{"formula": "Mg2PtGa6", "sg": "C2/m", "xc": "r²SCAN", "interband ε2 (3 eV)": 18, "interband ε2 (5 eV)": 5.0}
{"formula": "EuNa5NbP4", "sg": "Cc, No. 9", "xc": "r²SCAN", "energy above hull [meV/atom]": 0.0, "cohesive energy [eV/atom]": 3.28, "density [g/cm³]": 2.97}
{"formula": "EuSn", "sg": "Cmcm, No. 63", "xc": "r²SCAN", "states at the Fermi level [per eV per atom]": 0.68}
{"formula": "CaN12Sr", "sg": "F222, No. 22", "xc": "rev-vdW-DF2", "mean electron mass [m_e]": 0.82}